DFT results

We ran r²SCAN on ordered LaIn$_{0.5}$Ga$_{0.5}$ (No. 123) and found that its lowest optical phonon at the zone centre (negative if imaginary) is 73.11 cm⁻¹.